Simulation summary

* elemental selenium [P3121, no. 152]: SCAN (remark: doubtful: it relaxed to a cell whose proportions differ from the given one's by over 8%) conventional cell volume 84.74 Å³, number of atoms in the cell 3
* SnNbAsO6 [P312, no. 149]: MACE-MPA-0 (machine-learned potential) conventional cell volume 111.8 Å³, number of formula units Z 1
* cubic Laves phase LuAl2 [Fd-3m, no. 227]: DFT (PBE) conventional cell volume 465.8 Å³, number of formula units Z 8
* Bi2S2Te [Cm, no. 8]: r2SCAN+D3(BJ) conventional cell volume 287.1 Å³, number of atoms in the cell 10
* Zn3C [R-3m, no. 166]: r2SCAN meta-GGA conventional cell volume (hexagonal axes, Z = 3) 163.5 Å³
* Li4AgInSn2 [R-3m, no. 166]: PET-OMat-S (machine-learned potential) conventional cell volume (hexagonal axes) 446.6 Å³, number of atoms in the cell 24
* cobaltous chloride [R-3m, no. 166]: DFT (PBE) conventional cell volume (hexagonal axes, 9 atoms) 218.5 Å³
* face-centered cubic aluminium: r2SCAN meta-GGA conventional cell volume (4 atoms) 63.73 Å³
* rock-salt SnSe [Fm-3m]: r2SCAN meta-GGA conventional cell volume (8 atoms) 216.9 Å³, volume per atom 27.11 Å³
* CaMoTe2Cl [I-4m2, no. 119]: PET-OMat-S (machine-learned potential) (remark: doubtful: it relaxed to a cell whose proportions differ from the given one's by over 8%) conventional cell volume 314.5 Å³, number of atoms in the cell 10
* Sr2Mg3O5 [Immm]: DFT (PBEsol) conventional cell volume (Z = 2) 256.1 Å³
* NaLiFe2O4 [P2/m, no. 10]: MACE-MPA-0 (machine-learned potential) conventional cell volume 84.49 Å³, number of formula units Z 1
* NbSn2S2Se4 [P3m1, no. 156]: r2SCAN+rVV10 conventional cell volume (9 atoms) 215.1 Å³
* Ba3Ti2S7 [Cmmm]: r2SCAN+rVV10 conventional cell volume 567.1 Å³, number of formula units Z 2
* K2LaBiTe4 [P2/m, no. 10]: WC conventional cell volume (Z = 1) 295.6 Å³
* K4Co7O14 [R3]: r2SCAN+U+rVV10 conventional cell volume (hexagonal axes) 894.0 Å³, number of atoms in the cell 75